Simulation summary

Q: What does r2SCAN+rVV10 give for PSe (P21/c)?
A: The P RMS displacement per axis at 0 K is 0.057 Å and the Se RMS displacement per axis at 0 K is 0.053 Å.

Q: What does DFT-r2SCAN give for monoclinic Gd2Si2O7 (C2/m)?
A: The Gd RMS displacement per axis at 0 K is 0.032 Å, the Si RMS displacement per axis at 0 K is 0.040 Å and the O RMS displacement per axis at 0 K is 0.059 Å.

Task: estimate the r2SCAN+U result for monoclinic LiSrFeF6 (P21/c).
Answer: Li RMS displacement per axis at 0 K 0.090 Å, Sr RMS displacement per axis at 0 K 0.042 Å, Fe RMS displacement per axis at 0 K 0.042 Å and F RMS displacement per axis at 0 K 0.067 Å

Task: estimate the DFT-r2SCAN result for monoclinic Cu3TaTeSe2S (Cm).
Answer: Cu RMS displacement per axis at 0 K 0.050 Å, Ta RMS displacement per axis at 0 K 0.030 Å, Te RMS displacement per axis at 0 K 0.038 Å, Se RMS displacement per axis at 0 K 0.042 Å and S RMS displacement per axis at 0 K 0.050 Å

Q: What does r2SCAN+rVV10 give for GeS (P21/m)?
A: The Ge RMS displacement per axis at 0 K is 0.048 Å and the S RMS displacement per axis at 0 K is 0.055 Å.

Task: estimate the DFT-r2SCAN result for cubic Sc3MgC (Pm-3m).
Answer: Sc RMS displacement per axis at 0 K 0.046 Å, Mg RMS displacement per axis at 0 K 0.059 Å and C RMS displacement per axis at 0 K 0.060 Å

Task: estimate the DFT-r2SCAN result for HoCoC2 (Amm2).
Answer: Ho RMS displacement per axis at 0 K 0.031 Å, Co RMS displacement per axis at 0 K 0.037 Å and C RMS displacement per axis at 0 K 0.053 Å

Task: estimate the DFT-r2SCAN result for rhombohedral Ba3MgRhO6 (R-3c).
Answer: Ba RMS displacement per axis at 0 K 0.035 Å, Mg RMS displacement per axis at 0 K 0.054 Å, Rh RMS displacement per axis at 0 K 0.031 Å and O RMS displacement per axis at 0 K 0.059 Å

Task: estimate the DFT-r2SCAN result for wolframite-type ZnWO4.
Answer: Zn RMS displacement per axis at 0 K 0.043 Å, W RMS displacement per axis at 0 K 0.027 Å and O RMS displacement per axis at 0 K 0.054 Å

Task: estimate the r2SCAN+rVV10 result for orthorhombic Ag2S (P21212).
Answer: Ag RMS displacement per axis at 0 K 0.050 Å and S RMS displacement per axis at 0 K 0.056 Å

Task: estimate the DFT-r2SCAN result for orthorhombic YRhO3 (Pnma).
Answer: Y RMS displacement per axis at 0 K 0.036 Å, Rh RMS displacement per axis at 0 K 0.029 Å and O RMS displacement per axis at 0 K 0.054 Å

Task: estimate the DFT-r2SCAN result for G-phase Ti6Ni7Al16.
Answer: Ti RMS displacement per axis at 0 K 0.046 Å, Ni RMS displacement per axis at 0 K 0.040 Å and Al RMS displacement per axis at 0 K 0.048 Å

Task: estimate the DFT-r2SCAN result for hexagonal La3ZnAlS7 (P63).
Answer: La RMS displacement per axis at 0 K 0.038 Å, Zn RMS displacement per axis at 0 K 0.049 Å, Al RMS displacement per axis at 0 K 0.051 Å and S RMS displacement per axis at 0 K 0.053 Å

Task: estimate the DFT-r2SCAN result for tetragonal YIn(AsO4)2 (I-4m2).
Answer: Y RMS displacement per axis at 0 K 0.034 Å, In RMS displacement per axis at 0 K 0.034 Å, As RMS displacement per axis at 0 K 0.034 Å and O RMS displacement per axis at 0 K 0.060 Å

Q: What does r2SCAN+U give for trirutile V2WO6?
A: The V RMS displacement per axis at 0 K is 0.038 Å, the W RMS displacement per axis at 0 K is 0.027 Å and the O RMS displacement per axis at 0 K is 0.054 Å.

Task: estimate the DFT-r2SCAN result for MgAs2O6 (P-31m).
Answer: Mg RMS displacement per axis at 0 K 0.053 Å, As RMS displacement per axis at 0 K 0.031 Å and O RMS displacement per axis at 0 K 0.049 Å